{"formula": "BiMnNa", "sg": "P4/nmm", "case": "Ge_Bi, site fraction 1/8", "xc": "MS-B86bl", "remark": "doubtful", "net spin moment of the cell [μB]": 0.109, "largest spin moment on one atom [μB]": 3.966}
{"formula": "Co3Ru", "sg": "P-6m2", "case": "Vac_Ru[0], cell size N_atoms = 36", "xc": "r²SCAN", "remark": "doubtful", "net spin moment of the cell [μB]": 48.23}
{"formula": "Ba2O8Zr3", "sg": "C2/m", "case": "Vac_Ba[0], cell size N_atoms = 26", "xc": "PBEsol", "remark": "doubtful: the cell isn't fully relaxed", "net spin moment of the cell [μB]": 2, "largest spin moment on one atom [μB]": 0.485}
{"formula": "As5Ga3In4P2", "sg": "R3m", "case": "Vac_As[0] (site 4 of 5), cell size N_atoms = 42", "xc": "r²SCAN", "remark": "doubtful: the moment doesn't fit the electron count, so bands are partly filled on this k-mesh", "net spin moment of the cell [μB]": 0.875, "largest spin moment on one atom [μB]": 0.091}
{"formula": "ScMnAsO", "sg": "P4/nmm", "case": "neutral O vacancy, 32-atom cell", "xc": "HSE06", "remark": "doubtful", "net spin moment of the cell [μB]": 35.3}
{"formula": "Ga3Al5P5As3", "sg": "Cm", "case": "neutral P vacancy (site 1 of 5), 32-atom cell", "xc": "TASK", "remark": "doubtful", "net spin moment of the cell [μB]": 0.345, "largest spin moment on one atom [μB]": 0.104}
{"formula": "Na3Ba3PBi2", "sg": "P31m", "case": "neutral Bi vacancy, 27-atom cell", "xc": "r2SCAN+rVV10", "remark": "doubtful: the moment doesn't fit the electron count, so bands are partly filled on this k-mesh", "net spin moment of the cell [μB]": 0.750, "largest spin moment on one atom [μB]": 0.044}
{"formula": "As5Ga6P", "sg": "P31m", "case": "Vac_Ga[0] (site 3 of 3), cell size N_atoms = 36", "xc": "PBEsol+D3(BJ)", "remark": "doubtful", "net spin moment of the cell [μB]": 0.202, "largest spin moment on one atom [μB]": 0.025}